DFT results

compound; symmetry; system; method; remark; result; experimental value
LaYMo2N6; #38; -; PBEsol; without LO-TO splitting; highest zone-center phonon frequency 926 cm-1; -
HfBi; #63; -; r2SCAN, with independent particles; -; "film's extinction coefficient k at 365 nm 2.64; film's refractive index n at 365 nm 3.20"; -
Ca2Hf7O16; R-3; Hf vacancy, site 18f at 0.0 0.37 0.89; r2SCAN with HSE06 band edges; -; "zero phonon line (electron capture at charge -3) 3.63 eV; relaxation energy (electron capture at charge -3) 1.40 eV; mean phonon energy (electron capture at charge -3) 51 meV; lower bound on the Huang Rhys factor (electron capture at charge -3) 27.5; classical barrier to nonradiative capture (electron capture at charge -3) 0.89 eV; emission peak if radiative (electron capture at charge -3) 2.23 eV"; -
hexagonal Hf(10-11)/cubic PbSe(100); -; -; r2SCAN+rVV10; this method failed a lab check: work of separation; work of separation 2.71 J/m²; -
quadruple perovskite EuCu3Fe4O12; -; -; r2SCAN+U; -; "bulk over shear modulus 2.11; longitudinal sound speed 7.35 km/s; transverse sound speed 3.96 km/s; mean sound speed 4.42 km/s; Debye temperature 609 K; minimum lattice thermal conductivity 1.8 W/(m K)"; -
Ba2ZrTe4; P21/m; -; r2SCAN+rVV10; -; "nearest neighbours (Zr–Te) 2.72 Å; nearest neighbours (Ba–Te) 3.47 Å"; -
Ga-terminated Ti2GaC(0001) (211 MAX type) covered by Li(110); -; -; r2SCAN+rVV10; -; "work of separation 1.93 J/m²; work of adhesion (at most twice the metal's surface energy) 1.10 J/m²; contact angle 0 degrees; spacing 1.80 Å"; -
CeRhAsN; #129; -; r2SCAN; -; "interband ε2 (3 eV) 12; interband ε2 (5 eV) 5.7"; -
CuHf3N4; Pm-3m; -; PBEsol; without LO-TO splitting; highest zone-center phonon frequency 557 cm-1; -
Sr3Ga3Ge2TaO14; #150; +3% equibiaxial strain in (0001); MACE-MPA-0 (machine-learned potential); -; "energy relative to the unstrained cell 10.62 meV/atom; mean in-plane stress, positive in tension 3.880 GPa"; -
Mg(NO3)3; #9; -; r2SCAN; -; "shear modulus 5.4 GPa; Young's modulus 13.5 GPa; Poisson ratio 0.24; density 2.00 g/cm³; hydrostatic bulk modulus 7.3 GPa; universal anisotropy index 7.2"; -
lime (CaO); -; -; r2SCAN; -; "elastic constant (C11) 232 GPa; elastic constant (C12) 59.6 GPa; elastic constant (C44) 79.4 GPa"; C11 = 226 GPa, C12 = 60 GPa (lime, single crystal, 298 K), C44 = 83 GPa
titanite-type CaGe2O5; #15; -; HSE06; -; "computed least direct gap 4.65 eV; computed band gap with spin-orbit coupling 4.63 eV"; -
Ca5MnBr12; #12; -; r2SCAN+U+rVV10; -; "hole mass (at 3° from a) 24 m_e; hole mass (along b) 29 m_e"; -
InOCl (indium oxychloride); #59; T = 300 K; r2SCAN+rVV10; -; "median speed (heat carriers along the best direction) 2.4 km/s; median lifetime (heat carriers along the best direction) 16 ps"; -
Ag2HgGeTe4; #121; -; PET-OMat-S+D3(BJ) (machine-learned potential); -; bulk modulus 44 GPa; -
KMgH2F; #123; -; r2SCAN; -; "mean Bader basin volume (K) 18.1 Å³; mean Bader basin volume (Mg) 5.4 Å³; mean Bader basin volume (H) 12.5 Å³; mean Bader basin volume (F) 14.8 Å³"; -
NaLa2TaS6; R3; -; HSE06; -; computed band gap 2.56 eV; -
BaAs2H8; #12; -; rev-vdW-DF2; -; formation energy 0.04 eV/atom; -
C4H10ClNO; #2; -; r2SCAN+rVV10; -; formation energy -0.30 eV/atom; -
monoclinic TaS3(10-1) contact on rhombohedral CdCl2(0001); -; -; r2SCAN+rVV10 with HSE06 band edges; this method failed a lab check: a barrier's change between two metals on one substrate; "electron barrier 0.95 eV; hole barrier 3.91 eV"; -
CaMnF4; #140; -; r2SCAN+U; -; bulk modulus 70 GPa; -
Ca2ZnN2; I4/mmm; -; r2SCAN shifted to the HSE06 gap; -; "refractive index at 589 nm (across c) 2.35; refractive index at 589 nm (along c) 3.03"; -
LaMg2NbN4; #31; point defect V(Nb); r2SCAN with HSE06 band edges; further charges may be stable; "zero phonon line (electron capture at charge +3) 1.92 eV; relaxation energy (electron capture at charge +3) 0.91 eV; emission peak if radiative (electron capture at charge +3) 1.02 eV; emission width at 300 K (electron capture at charge +3) 0.54 eV"; -
CaScIO6; P-31c; -; HSE06; -; "computed least direct gap 4.86 eV; computed band gap with spin-orbit coupling 4.77 eV; computed least direct gap with spin-orbit coupling 4.86 eV"; -
BaAg2AsS4; #23; -; r2SCAN+rVV10; -; "quadrupole coupling size (S) 23.2 MHz; highest NQR line (S) 12.5 MHz"; -
chalcopyrite silver aluminium sulfide; #122; -; r2SCAN; -; "elastic constant (C11) 92.3 GPa; elastic constant (C12) 61.4 GPa; elastic constant (C13) 61.4 GPa; elastic constant (C33) 82.8 GPa; elastic constant (C44) 24.1 GPa; elastic constant (C66) 32.0 GPa"; -
ScAuSnS2Se; Cmcm; As substituting for Se, 1 in 6; HISS; -; "computed widest gap near the Fermi level 0.536 eV; computed gap between filled and empty levels 0.000 eV"; -
La3NpO8; #63; -; HSE06; -; "computed least direct gap 2.81 eV; computed band gap with spin-orbit coupling 2.60 eV; computed least direct gap with spin-orbit coupling 2.60 eV"; -
CaCo2Si2; #139; +1.2% equibiaxial strain in (001); r2SCAN; without LO-TO splitting; highest zone-center phonon frequency 390 cm-1; -
BaSrPt2Ga4; Amm2; -; r2SCAN; -; formation energy -0.79 eV/atom; -
K2SnBr4; #12; -; PET-MAD-S 1.6 (machine-learned potential); without LO-TO splitting; highest zone-center phonon frequency 138 cm-1; -